Calculated properties

AlSiS (R-3m, no. 166) by HSE06+D3 -> theoretical smallest valence-to-conduction band separation at the same k-point 2.29 eV, density ρ 2.34 g cm⁻³, formation energy with respect to competing phases 55 meV per atom
Sr2Sc2B2O5(BO3)2 (P-1) by HSE06 -> theoretical smallest valence-to-conduction band separation at the same k-point 6.50 eV